Calculated properties

Sr4Ag2N (I4/mmm) was studied in r²SCAN, where its real part of the relative permittivity at 633 nm equals 0.27 and its dielectric loss factor ε″ at 633 nm wavelength equals 6.5.
Sc2MgBi (P4/mmm, No. 123) was studied in r²SCAN, where its real part of the relative permittivity at 633 nm equals 2.2 and its dielectric loss factor ε″ at 633 nm wavelength equals 24.
Within r²SCAN, Ca2Ru2CAs2 (C2/m, No. 12) is found to have a real part of the relative permittivity at 633 nm of 5.5 and a dielectric loss factor ε″ at 633 nm wavelength of 15.
VCo9Al2 (P4/mmm, No. 123) was studied in r²SCAN, where its real part of the relative permittivity at 633 nm equals -8.9 and its dielectric loss factor ε″ at 633 nm wavelength equals 25.
Within r²SCAN, Mg14ZnSb (Amm2, No. 38) is found to have a real part of the relative permittivity at 633 nm of -31 and a dielectric loss factor ε″ at 633 nm wavelength of 17.
Within r²SCAN, ordered SrGa0.5Al0.5 (P21/m, No. 11) is found to have a real part of the relative permittivity at 633 nm of -0.41 and a dielectric loss factor ε″ at 633 nm wavelength of 11.
Within r²SCAN, DyNiGe2 (Cmcm, No. 63) is found to have a real part of the relative permittivity at 633 nm of 1.9 and a dielectric loss factor ε″ at 633 nm wavelength of 16.
Cu2AuZn2 (P4/mbm, No. 127) was studied in r²SCAN, where its real part of the relative permittivity at 633 nm equals -3.6 and its dielectric loss factor ε″ at 633 nm wavelength equals 20.
Within r²SCAN, Y6Pd2Ag (Immm, No. 71) is found to have a real part of the relative permittivity at 633 nm of -3.8 and a dielectric loss factor ε″ at 633 nm wavelength of 18.
Within r²SCAN, YbNiIn4 (Cmcm, No. 63) is found to have a real part of the relative permittivity at 633 nm of -9.0 and a dielectric loss factor ε″ at 633 nm wavelength of 27.
Within r²SCAN, LaZr8 (I4/mmm) is found to have a real part of the relative permittivity at 633 nm of -8.0 and a dielectric loss factor ε″ at 633 nm wavelength of 21.
CaZr3N4 (P63/mmc) was studied in r²SCAN, where its real part of the relative permittivity at 633 nm equals -6.3 and its dielectric loss factor ε″ at 633 nm wavelength equals 2.5.
Within r²SCAN, Ru2AlSn (Fm-3m) is found to have a real part of the relative permittivity at 633 nm of 9.4 and a dielectric loss factor ε″ at 633 nm wavelength of 9.4.
Ca2Pd3Si5 (Ibam) was studied in r²SCAN, where its real part of the relative permittivity at 633 nm equals -4.4 and its dielectric loss factor ε″ at 633 nm wavelength equals 14.
ScMgZr2 (P4/mmm, No. 123) was studied in r²SCAN, where its real part of the relative permittivity at 633 nm equals -2.0 and its dielectric loss factor ε″ at 633 nm wavelength equals 24.
Within r²SCAN+rVV10, CaLa5Se6 (C2/m, No. 12) is found to have a real part of the relative permittivity at 633 nm of 0.06 and a dielectric loss factor ε″ at 633 nm wavelength of 2.5.
Within r²SCAN, Mg2Rh3As (R-3m, No. 166) is found to have a real part of the relative permittivity at 633 nm of -5.5 and a dielectric loss factor ε″ at 633 nm wavelength of 26.
Within r²SCAN, Zr2CuAs4 (P-4m2, No. 115) is found to have a real part of the relative permittivity at 633 nm of -0.22 and a dielectric loss factor ε″ at 633 nm wavelength of 21.
Within r²SCAN+rVV10, ordered Y2Sn0.75Ge0.25Te (R-3m, No. 166) is found to have a real part of the relative permittivity at 633 nm of 5.6 and a dielectric loss factor ε″ at 633 nm wavelength of 11.
AcZn2AlSi (Imm2) was studied in r²SCAN, where its real part of the relative permittivity at 633 nm equals 4.1 and its dielectric loss factor ε″ at 633 nm wavelength equals 23.
ZnGa6Sn2 (C2/m, No. 12) was studied in r²SCAN, where its real part of the relative permittivity at 633 nm equals -27 and its dielectric loss factor ε″ at 633 nm wavelength equals 28.
Within r²SCAN, Y2NiPt3Si4 (P-4m2, No. 115) is found to have a real part of the relative permittivity at 633 nm of -1.7 and a dielectric loss factor ε″ at 633 nm wavelength of 12.
Within r²SCAN, ZnTi4N3 (P63/mmc, No. 194) is found to have a real part of the relative permittivity at 633 nm of -4.8 and a dielectric loss factor ε″ at 633 nm wavelength of 25.
BiMn2PtO8 (Cmmm) was studied in r²SCAN+U, where its real part of the relative permittivity at 633 nm equals 5.5 and its dielectric loss factor ε″ at 633 nm wavelength equals 3.6.